Calculated properties

compound  space group  case  method  remark  result
RbScPuCl<sub>6</sub>  P-31c  -  r2SCAN+rVV10  -  calculated energy band gap 0.3 eV
MoPt2-type VNi<sub>2</sub>  -  +1% strain applied along the [001] axis  HSE06 hybrid DFT  without LO-TO splitting  highest Γ-point phonon frequency 281 cm^-1
V4CAs2N  P-3m1  -  r2SCAN meta-GGA  -  interband imaginary permittivity ε″ at 3 eV 15; interband imaginary permittivity ε″ at 5 eV 12
LaMnIrGe<sub>2</sub>  I-4m2  -  r2SCAN meta-GGA  -  largest sphere-integrated spin magnetic moment 3.57 μB
LiMgAlF6  P321  -  r2SCAN meta-GGA  -  dominant Raman mode frequency 562 cm^-1; percentage share of the strongest Raman line in the spectrum's area 42; Raman efficiency (strongest line) 3.6 ×10⁻⁹ per cm per sr; sum of the scattering efficiencies of all Raman lines 8.7 ×10⁻⁹ per cm per sr; average electronic dielectric constant 1.97
Sc<sub>3</sub>Zr<sub>3</sub>FeSb<sub>2</sub>  P-62m  -  r2SCAN meta-GGA  -  absorption cross section per unit volume of a small sphere in water from 400 to 700 nm 16 μm²/μm³; absorption cross section per unit volume of a small sphere in water from 700 to 1350 nm 5.2 μm²/μm³
ordered Ba<sub>0.5</sub>Ca<sub>0.5</sub>S  R-3m  +0.8% (0001) biaxial strain  PET-MAD-S 1.6 (machine-learned potential)  -  lowest optical phonon frequency at Γ (imaginary shown as negative) 107.2 cm^-1
SrP7  P21/c  -  r2SCAN meta-GGA  -  ε<sub>s</sub> 11